{"compound": "InZn4Sr2Ge3", "space_group": "No. 115", "method": "r2SCAN meta-GGA", "strontium 4d density of states at the Fermi energy per eV per strontium atom": 0.20, "zinc 3d density of states at the Fermi energy per eV per zinc atom": 0.010, "indium 5s density of states at the Fermi energy per eV per indium atom": 0.079, "indium 5p density of states at the Fermi energy per eV per indium atom": 0.29, "germanium 4s density of states at the Fermi energy per eV per germanium atom": 0.027, "germanium 4p density of states at the Fermi energy per eV per germanium atom": 0.28}